{"compound": "Mn₅FeGe₃(101̄0) slab", "space_group": "#193", "method": "r²SCAN", "remark": "on (10−10), next to Mn", "activation barrier Ea for dissociative adsorption of CH₄(g) calculated with the r2SCAN functional [eV]": 1.165, "DFT-r2SCAN energy of side-by-side CH₄ dissociation products [eV]": 0.53, "DFT-r2SCAN transition-state energy for bond cleavage in CH₄ [eV]": 1.16}
{"compound": "CsReCl6", "space_group": "R-3", "method": "MS-B86bl", "magnetic moment [μ_B/atom]": 0.2}
{"compound": "AgNiF₆", "space_group": "#148", "method": "r2SCAN+U", "first-neighbor distance r(Ni–F) [Å]": 1.85, "first-neighbor distance r(Ag–F) [Å]": 2.08}
{"compound": "TaNiPt₂", "space_group": "#139", "method": "r²SCAN", "G [GPa]": 120, "Young's modulus E [GPa]": 314}
{"compound": "Hf₃Ir₂In₃", "space_group": "#189", "method": "r²SCAN", "computed bandgap energy [eV]": 0.0}
{"compound": "Cu5Mn2O10", "space_group": "P-1", "method": "r2SCAN+U", "B0 [GPa]": 68}
{"compound": "Ba₃ZrRu₂O₉", "space_group": "#194", "system": "tin atom occupying a ruthenium lattice site (Sn_Ru), 1 out of 4", "method": "DFT-LDA", "remark": "doubtful: it includes the strain energy of another functional's geometry", "substitution energy E_sub [eV]": -1.0}
{"compound": "Fr2LiTaSe4", "space_group": "Fddd", "method": "r2SCAN+rVV10", "energy above the hull (EAH) [meV per atom]": 0.0, "mass density [g/cm^3]": 5.56, "spin-orbit-corrected formation energy per atom [eV/atom]": -1.307}
{"compound": "Rb₂MoBr₂F₄", "space_group": "#139", "method": "r2SCAN+U+rVV10", "first-neighbor distance r(Mo–F) [Å]": 1.94, "first-neighbor distance r(Mo–Br) [Å]": 2.61, "first-neighbor distance r(Rb–F) [Å]": 2.79}
{"compound": "Li₂CdZnP₂", "space_group": "#160", "method": "r²SCAN", "energy above the hull (EAH) [meV per atom]": 17, "E_coh [eV/atom]": 2.68, "mass density [g/cm^3]": 4.09}
{"compound": "HfZrAs₂S₂", "space_group": "#44", "method": "r²SCAN", "abs(CQ) for Zr [MHz]": 12.1, "highest Zr NQR frequency [MHz]": 3.33, "EFG tensor eigenvalue Vzz for As [×10²¹ V/m²]": 19.8, "arsenic electric field gradient (EFG) asymmetry parameter": 0.43, "abs(CQ) for As [MHz]": 149, "highest As NQR frequency [MHz]": 76.5}
{"compound": "Zn2LaCu", "space_group": "F-43m", "method": "MACE-MPA-0 (machine-learned potential)", "remark": "without LO-TO splitting", "highest Γ-point phonon frequency [cm-1]": 147}
{"compound": "Ni₃Ga₂Sb₄", "space_group": "#11", "method": "r2SCAN+rVV10", "mean atomic volume [Å³ per atom]": 19}
{"compound": "CaY₂Ag₂", "space_group": "#127", "method": "r²SCAN", "average Bader volume of Ca [Å3]": 17.4, "average Bader volume of Y [Å3]": 20.9, "average Bader volume of Ag [Å3]": 37.8}
{"compound": "Cs₂AgRhF₆", "space_group": "#225", "method": "r²SCAN", "mean atomic volume [Å³ per atom]": 17}
{"compound": "TmCuZnS₃", "space_group": "#160", "method": "r2SCAN+rVV10", "formation enthalpy [eV/atom]": -1.4}